| crystal | symmetry | method | remark | net magnetic moment [μB/formula unit] |
|---|---|---|---|---|
| Ba6OSe2F6 | P-31m | r2SCAN | - | 0.00 |
| TlI-type tin monosulfide | - | rev-vdW-DF2 | - | 0.00 |
| KGa5Sn8O16 | I-4 | r2SCAN | - | 0.00 |
| WBi$_{6}$O$_{12}$ | R$\bar{3}$ | r²SCAN+rVV10 | - | 0.00 |
| Pd$_{3}$NiCo$_{4}$Fe$_{2}$ | P1 | PBEsol | another spin order may be lower | 13.73 |
| Zn$_{3}$Te$_{2}$Se | Cc | r²SCANh | - | 0.00 |
| AgCu3Co2Sn2 | Amm2 | PBE | another spin order may be lower | 1.74 |
| Cu$_{6}$YO$_{8}$ | Fm$\bar{3}$m | r²SCAN+U | - | 1.02 |
| Pb2O3 | Pcca | r2SCAN | - | 0.00 |
| Pt$_{2}$Fe$_{3}$ | P4/mmm | LDA | - | 7.58 |
| Pu$_{2}$MnLi$_{3}$Se$_{6}$ | C2/m | r2SCAN | - | 14.00 |
| PdNa$_{2}$K$_{2}$Se$_{4}$ | Cmmm | r²SCAN+rVV10 | - | 0.00 |